First-principles data

CsNdCdTe3 (space group No. 63) / r2SCAN and r2SCAN+rVV10 / largest ωLO among the polar modes 168 1/cm
Zn2P2S7 (space group C2) / r2SCAN meta-GGA / largest ωLO among the polar modes 629 1/cm